Crystal, Symmetry, Case, Theory, Remark, Result
δ′-dititanium nitride, -, "(110)-oriented surface, Ti₂N-terminated, with Ti₂N beneath", r²SCAN, -, half the trace of the surface stress tensor (tensile positive) 1.3 N/m
Ti₃MoWAl intermetallic, "I4/mmm, No. 139", -, r2SCAN+SOC, -, cell volume per atom 16.0 Å^3/atom
Co₃Ir₅ intermetallic, "Cmmm, No. 65", -, r²SCAN, -, D(EF) 0.89 per eV per atom
Y₅GeBi₄, "I4/m, No. 87", -, r2SCAN+rVV10, -, electric field gradient Vzz at Ge 3.43 ×10²¹ V/m²; asymmetry parameter of the electric field gradient at Ge 0.00; magnitude of e²qQ/h at the Ge site 16.3 MHz; highest pure quadrupole resonance frequency of germanium 2.71 MHz; electric field gradient Vzz at Bi 5.23 ×10²¹ V/m²; asymmetry parameter of the electric field gradient at Bi 0.07
Zn₂Cd₅Se₃Te₄, "Imm2, No. 44", -, PET-MAD-S 1.6 (machine-learned potential), -, cell volume per atom 24.7 Å^3/atom
CeCm₃(PO₄)₄, "Cm, No. 8", -, r2SCAN+U, -, energy separation to the next valence band of the same spin 2.33 eV; energy offset to the valence-band maximum of the other spin channel 2.32 eV
bismuth molybdenum oxide Bi₂Mo₂O₉, "P2₁/c, No. 14", -, GGA-PBE, the highest of several in any direction, longitudinal-optical (LO) phonon frequency at the Brillouin zone center 901 cm-1
Y2Fe2O7, Fd-3m, -, HSE, -, highest Fe on-site moment magnitude within atom-centered spheres 3.66 Bohr magnetons
Hf₄Ge₄Se₃S, "I4mm, No. 107", -, r²SCAN, -, computed bandgap energy 0.00 eV
calcium lead ruthenium oxide CaPb₂RuO₆, "R3̄, No. 148", -, r²SCAN, -, computed bandgap energy 0.00 eV
Ca₂AgAu₃Al₄ intermetallic, "P4̄m2, No. 115", -, r²SCAN, -, enthalpy of formation -0.60 eV atom⁻¹
tetragonal ZrO₂(101) with a rhombohedral Y₂C(0001) overlayer, -, -, r2SCAN+rVV10, -, closest atomic contact across the interface 2.32 Å; interface dipole 1.15 eV